{"compound": "NbMnB2", "space_group": "Pnma", "method": "r2SCAN with spin–orbit coupling", "m_orb(Nb) for M ∥ a [μ_B]": 0.000}
{"compound": "rhombohedral VCrGa2O6", "space_group": "R3, no. 146", "method": "r2SCAN with spin–orbit coupling", "chromium orbital moment m_orb for S ∥ c [μ_B]": -0.024, "vanadium orbital moment m_orb for S ∥ c [μ_B]": -0.023, "m_orb(Cr) for M ∥ a [μ_B]": -0.025, "m_orb(V) for M ∥ a [μ_B]": -0.035}
{"compound": "monoclinic BiAg2F6", "space_group": "C2/m, no. 12", "method": "r2SCAN with spin–orbit coupling", "orbital magnetic moment of silver with spins along [0.61 0 1] [μ_B]": 0.043, "orbital magnetic moment of silver with spins along [−0.56 0 1] [μ_B]": 0.058}
{"compound": "hexagonal In3FeLa3Ge2", "space_group": "P-62m, no. 189", "method": "r2SCAN with spin–orbit coupling", "orbital magnetic moment of lanthanum with spins along the b axis [μ_B]": -0.003, "orbital magnetic moment of iron with spins along the b axis [μ_B]": 0.068, "Fe orbital magnetic moment (spin quantization axis along [210]) [μ_B]": 0.067}
{"compound": "CrN", "space_group": "Cmcm", "method": "r2SCAN with spin–orbit coupling", "orbital magnetic moment of chromium with spins along the b axis [μ_B]": -0.017, "m_orb(Cr) for M ∥ a [μ_B]": -0.017}
{"compound": "monoclinic FeCuSe4", "space_group": "P21/c, no. 14", "method": "r2SCAN with spin–orbit coupling", "orbital magnetic moment of iron with spins along the b axis [μ_B]": 0.066}
{"compound": "tetragonal MnCr4Nb5", "space_group": "P4/mmm, no. 123", "method": "r2SCAN with spin–orbit coupling", "manganese orbital moment m_orb for S ∥ c [μ_B]": 0.007}
{"compound": "hexagonal CuNiBa2Sb2", "space_group": "P-6m2, no. 187", "method": "r2SCAN with spin–orbit coupling", "nickel orbital moment m_orb for S ∥ c [μ_B]": 0.028, "m_orb(Ni) for M ∥ a [μ_B]": 0.027}
{"compound": "tetragonal Ir4CoY2Si3", "space_group": "P-4m2, no. 115", "method": "r2SCAN with spin–orbit coupling", "cobalt orbital moment m_orb for S ∥ c [μ_B]": 0.089, "m_orb(Co) for M ∥ a [μ_B]": 0.103}
{"compound": "Zr3Mn2Pd", "space_group": "P4/mmm", "method": "r2SCAN with spin–orbit coupling", "palladium orbital moment m_orb for S ∥ c [μ_B]": 0.003, "m_orb(Pd) for M ∥ a [μ_B]": 0.008}
{"compound": "tetragonal Pd6NiCo", "space_group": "P4/mmm, no. 123", "method": "r2SCAN with spin–orbit coupling", "nickel orbital moment m_orb for S ∥ c [μ_B]": 0.096, "m_orb(Co) for M ∥ a [μ_B]": 0.091, "m_orb(Ni) for M ∥ a [μ_B]": 0.098}
{"compound": "cubic AuMn5S8", "space_group": "F-43m, no. 216", "method": "r2SCAN with spin–orbit coupling", "m_orb(Au) for M ∥ a [μ_B]": 0.070}
{"compound": "Ta5MnFe4", "space_group": "P4/mmm", "method": "r2SCAN with spin–orbit coupling", "m_orb(Mn) for M ∥ a [μ_B]": -0.008}
{"compound": "rhombohedral Co8Zr3Hf", "space_group": "R3m, no. 160", "method": "r2SCAN with spin–orbit coupling", "hafnium orbital moment m_orb for S ∥ c [μ_B]": -0.017}
{"compound": "B20 iron germanide", "method": "r2SCAN with spin–orbit coupling", "iron orbital moment m_orb for S ∥ c [μ_B]": 0.050}
{"compound": "L10 CuNi", "space_group": "P4/mmm, no. 123", "method": "r2SCAN with spin–orbit coupling", "nickel orbital moment m_orb for S ∥ c [μ_B]": 0.031, "copper orbital moment m_orb for S ∥ c [μ_B]": 0.003, "m_orb(Ni) for M ∥ a [μ_B]": 0.035, "m_orb(Cu) for M ∥ a [μ_B]": 0.002}